tetragonal NaAlI₄ in I4̄, #82 by DFT (LDA) -> lowest optical phonon at the zone centre (negative if imaginary) 23.50 cm⁻¹
rhombohedral Li₂₂Cu₇Ge₇Te₄ in R3m, #160 by r²SCAN+rVV10 -> least plasma energy over polarisations 0.03 eV, ratio of the second-greatest to the greatest of the three principal plasma energies 1, share of sunlight that a flat surface absorbs 45 %, transmittance of daylight through a film 10 nm thick 85 %, plasmonic quality −ε1/ε2 at 633 nm 0.44, reflectance at 633 nm 32 %